DFT results

With r2SCAN, we obtain for CsPd2P2 (space group P4/mmm, no. 123) a volume of the unit cell (Z = 1) of 122.2 Å³.
Calculations on L21 Cu2NiSn with r2SCAN yield a volume of the conventional unit cell of 215.5 Å³ and a number of atoms in the cell of 16.